DFT results

Compound  Space group  System  Method  Remark  Total magnetic moment per atom [Bohr magnetons per atom]  expt.
antifluorite Rb2Se  Fm-3m  -  r2SCAN meta-GGA  -  0.0  -
PbCrO3  Imma  -  r2SCAN+rVV10  -  0.4  -
tetragonal double perovskite Sr2GaSbO6  -  -  GGA-PBE  -  0.0  -
TiRePdAl  F-43m  -  r2SCAN meta-GGA  -  0.0  -
Ag2BaSiS4  I-42m  -  HSE06 hybrid DFT  -  0.0  -
NaLiTiO3  C2/c  -  HSE06 hybrid DFT  -  0.0  -
α″-Fe8N  -  -  r2SCAN meta-GGA  -  2.3  saturation moment per atom = 2.49 μB (α″, at unit-cell volume 205.8 A3)
Ca2PdPt2Be  P21/m  -  r2SCAN meta-GGA  -  0.0  -
Zr2ZnN  Cmcm  -  r2SCAN meta-GGA  -  0.0  -
Zr2N2Po  P63/mmc  -  r2SCAN+rVV10  -  0.0  -
Ta3SBr7  Cm  -  r2SCAN+D3  -  0.0  -
RbAlO2  Fd-3m  -  GGA-PBE  -  0.0  -
CaTl3F  P4/nmm  -  r2SCAN+rVV10  -  0.0  -
PtCuBe2  P21  -  r2SCAN meta-GGA  -  0.0  -
Cs2BiBr6  Fm-3m  -  r2SCAN+rVV10  -  0.0  -
BaPt3P  P4mm  -  GGA-PBEsol  -  0.0  -
LiScTl  P63/mmc  -  r2SCAN meta-GGA  -  0.1  -
Ga2BAs2O8(AsO4)  C2  -  HSE06 hybrid DFT  -  0.0  -
Ca3Y4Te5Br8  C2/m  -  r2SCAN meta-GGA  -  0.0  -
NaH2P3O6F6  Cmc21  -  r2SCAN+rVV10  -  0.0  -
Rb2NaGdCl6  I4/m  -  r2SCAN meta-GGA  the magnetic order is undecided  0.7  -
NbRuH6  Fm-3m  -  GGA-PBE  -  0.1  -
FeGa2Te4  P-42m  +3% biaxial strain in the (001) plane  GGA-PBEsol  not the ground state  0.6  -
ordered MnI0.5Br0.5Cl  R3m  -  r2SCAN+U+rVV10  -  0.0  -